{"formula": "(11-20) Ga2 Mg1 Ni2 Y1 surface", "sg": "P-3m1", "case": "8.3 Å thick", "xc": "r2SCAN", "calculated band gap E_g [eV]": 0.00}
{"formula": "C5H4NBr3", "sg": "C2/m", "xc": "r2SCAN+rVV10", "average atomic basin volume of carbon from Bader analysis [Å³]": 9.8, "average atomic basin volume of hydrogen from Bader analysis [Å³]": 5.4, "average atomic basin volume of nitrogen from Bader analysis [Å³]": 14.2, "average atomic basin volume of bromine from Bader analysis [Å³]": 38.1}
{"formula": "crystalline Cu3Ta/amorphous HfO2, interfacial oxygen 4.5 nm⁻²", "xc": "r2SCAN with HSE06 band edges", "remark": "a learned potential made the glass; doubtful", "hole Schottky barrier [eV]": 3.698}
{"formula": "Ba1 Co2 O8 P2", "sg": "R-3", "xc": "HSE06", "calculated direct gap E_g^dir [eV]": 4.29}
{"formula": "Cu2Ga2Se3S", "sg": "C2", "case": "S 2p3/2 core level", "xc": "HSE06", "binding energy with respect to the top of the valence band [eV]": 161.64}
{"formula": "Li3PmTm2Te6", "sg": "C2/m", "xc": "r2SCAN+rVV10", "remark": "4f levels left out", "energy above the convex hull [meV/atom]": 3, "ρ_calc [g/cm^3]": 6.20, "ΔH_f (incl. SOC) [eV atom⁻¹]": -1.496}
{"formula": "Ca1 O6 Ru1 Zr1", "sg": "P-31c", "xc": "r2SCAN", "average second-order on-site IFC of Ca atoms [N/m]": 95, "average second-order on-site IFC of Zr atoms [N/m]": 225, "average second-order on-site IFC of Ru atoms [N/m]": 581, "average second-order on-site IFC of O atoms [N/m]": 182}
{"formula": "Mo2 Nb1 Re1 Se8", "sg": "Pmm2", "case": "(010) in-plane biaxial strain of +3%", "xc": "HSE06", "calculated band gap E_g [eV]": 0.00}
{"formula": "Al1 Pd6 Sc5", "sg": "Immm", "xc": "r2SCAN", "resistivity–mean free path product along the worst axis [×10⁻¹⁶ Ω m²]": 14.4}
{"formula": "As2 Ba2 Mn1 N1 Ni1", "sg": "P1", "case": "++− spin pattern", "xc": "r2SCAN", "DOS within ~0.4 eV of E_F [states/eV per atom]": 0.371, "spin polarization around the Fermi energy [%]": 24.06, "largest on-site spin moment [Bohr magnetons]": 2.714}
{"formula": "V2O3", "sg": "C2/c", "case": "ion: Li, by: interstitial, directions: 1", "xc": "HSE06 (on a learned potential's structures, which DFT didn't relax again where its forces were small, with any size correction from that potential's own relaxations, and in HSE06's lattice)", "HSE06-calculated migration energy E_m of Li_i along the easiest route [eV]": 1.92}
{"formula": "As1 Cs2 In1", "sg": "Amm2", "xc": "r2SCAN+rVV10", "b-axis hole effective mass [m0]": 1.1, "hole effective mass along a [m0]": 2.0, "m_h* (∥ c) [m0]": 7.0}